Computed values

* tetragonal CaPrSe2 (No. 123), spin-orbit: if heavy: r2SCAN meta-GGA phonon-limited resistivity at 300 K along the best direction in r2SCAN, with any correction for spin-orbit coupling 20.47 μΩ cm, ratio of the highest to the lowest resistivity by direction in r2SCAN, with any correction for spin-orbit coupling 1.19, phonon-limited resistivity at 77 K by Ziman's formula in r2SCAN, with any correction for spin-orbit coupling 4.31 μΩ cm, rise of the phonon-limited resistivity with temperature at 300 K in r2SCAN, with any correction for spin-orbit coupling 0.350 % per K, Drude lifetime of the electrons at 300 K in r2SCAN, with any correction for spin-orbit coupling 10.1 fs, plasma energy in r2SCAN, with any correction for spin-orbit coupling 4.61 eV